First-principles data

compound  space group  case  theory  B0 [GPa]  experiment
Ca(NH3)2(BH4)2  Pbcn  -  r2SCAN+rVV10  21  -
Hf3S  #182  -  r2SCAN  132  -
MoNi4  R-3m  -  MACE-MPA-0 (machine-learned potential)  215  -
Lu5Y6CuO18  #8  -  r2SCAN  150  -
V6MoRu5  #65  -  r2SCAN  251  -
MgIn2Te4  #166  -  r2SCAN+rVV10  28  -
Er3AlC  Pm-3m  -  r2SCAN  90  -
TiTe  #194  -  r2SCAN  59  -
CuHgCdZnAlTe5  #1  -  r2SCAN+rVV10  50  -
TmCrO4Cl  #12  -  r2SCAN  88  -
BaSrAu4  #71  -  PBEsol  56  -
LiMgH3  #148  -  r2SCAN  38  -
Mg2CuGe2  #12  -  r2SCAN  75  -
Sr2NiH4  Pnma  -  r2SCAN  48  -
AgMg2AlTe4  #121  -  r2SCAN+rVV10  43  -
AgCuZrSe3  #11  -  r2SCAN  42  -
Cs3IrSn12  #202  -  r2SCAN+rVV10  11  -
ZrMnAl  #38  -  r2SCAN  98  -
Ca6Sb3P  #14  -  r2SCAN+rVV10  37  -
Hf3S5Se  #8  -  PET-MAD-S 1.6+D3(BJ) (machine-learned potential)  34  -
Cr4CoRh  #216  superlattice period 1 + 1  PET-OMat-S (machine-learned potential)  225  -
Y2Ir3PdGa4  #115  -  r2SCAN  149  -
In2AlF5  #15  -  r2SCAN+rVV10  26  -
LaGaAl2  Ama2  -  r2SCAN  67  -
Cr2GaN  #160  -  MACE-MPA-0 (machine-learned potential)  159  -
ZnWO4  P2/c  -  PBEsol, Reuss's bound at 300 K, on the crystal relaxed again in that  143  bulk modulus 145 GPa (wolframite)
TbOs2  P63/mmc  -  r2SCAN  226  -
Li2CaGeO4  I-42m  -  r2SCAN  93  -
BaAuSbSe3  #11  -  r2SCAN+rVV10  40  -
Y2MgAl  #123  -  r2SCAN  56  -
Cu8O7  I-4m2  -  r2SCAN  137  -
Hf2VFeAl2  #38  -  r2SCAN  128  -